First-principles data

| formula | space group | theory | colour CIELAB (L*) | colour CIELAB (a*) | colour CIELAB (b*) | colour CIELAB (C*) |
|---|---|---|---|---|---|---|
| Sr2Rh3ZnSn4 intermetallic | P-4m2, #115 | DFT (r2SCAN) | 78 | -2 | 5 | 6 |
| LaMgAg2 intermetallic | R-3m, #166 | DFT (r2SCAN) | 80 | 2 | 8 | 9 |
| HfCo4Zn intermetallic | F-43m, #216 | DFT (r2SCAN) | 80 | 2 | 5 | 5 |
| Ca4Ag3Au intermetallic | P4/mmm, #123 | DFT (r2SCAN) | 83 | 3 | 11 | 11 |
| Tb2Mn3Cu9P7 | P-6 | DFT (r2SCAN) | 76 | -1 | 3 | 3 |
| CaScIn4O8 | R3m | DFT (r2SCAN) | 33 | -11 | -3 | 11 |
| La8Si3Te4S | R-3m | r2SCAN+rVV10 | 62 | 0.00 | -3 | 3 |
| SrAg2GaAl | Imm2 | DFT (r2SCAN) | 84 | -1 | -1 | 2 |